{"compound": "Zn2SnTe4", "space_group": "Pmn21", "method": "G0W0@r2SCAN (with r2SCAN's spin-orbit coupling added)", "computed min. direct gap (G0W0, incl. SOC) [eV]": 1.33, "computed E_g,dir − E_g (G0W0+SOC) [eV]": 0.24}
{"compound": "PbHfS3", "space_group": "Cmcm", "method": "G0W0@r2SCAN (with r2SCAN's spin-orbit coupling added)", "computed min. direct gap (G0W0, incl. SOC) [eV]": 2.37, "computed E_g,dir − E_g (G0W0+SOC) [eV]": 0.32}
{"compound": "KZnGa3P4", "space_group": "R3m", "method": "G0W0@r2SCAN (with r2SCAN's spin-orbit coupling added)", "computed min. direct gap (G0W0, incl. SOC) [eV]": 1.67, "computed E_g,dir − E_g (G0W0+SOC) [eV]": 0.00}
{"compound": "La2S3", "space_group": "Pnma", "method": "G0W0@r2SCAN (with r2SCAN's spin-orbit coupling added)", "computed min. direct gap (G0W0, incl. SOC) [eV]": 2.07, "computed E_g,dir − E_g (G0W0+SOC) [eV]": 0.00}
{"compound": "MgZn2Be2Te5", "space_group": "I-4m2", "method": "G0W0@r2SCAN (with r2SCAN's spin-orbit coupling added)", "computed min. direct gap (G0W0, incl. SOC) [eV]": 2.62, "computed E_g,dir − E_g (G0W0+SOC) [eV]": 0.04}
{"compound": "K2BaCaNb2O8", "space_group": "P-3m1", "method": "G0W0@r2SCAN (with r2SCAN's spin-orbit coupling added)", "computed min. direct gap (G0W0, incl. SOC) [eV]": 6.72, "computed E_g,dir − E_g (G0W0+SOC) [eV]": 0.00}
{"compound": "BiTaO4", "space_group": "Pbcn", "method": "G0W0@r2SCAN (with r2SCAN's spin-orbit coupling added)", "computed min. direct gap (G0W0, incl. SOC) [eV]": 3.98, "computed E_g,dir − E_g (G0W0+SOC) [eV]": 0.08}
{"compound": "Ca4Ta2O9", "space_group": "P-3c1", "method": "G0W0@r2SCAN (with r2SCAN's spin-orbit coupling added)", "computed min. direct gap (G0W0, incl. SOC) [eV]": 7.02, "computed E_g,dir − E_g (G0W0+SOC) [eV]": 0.00}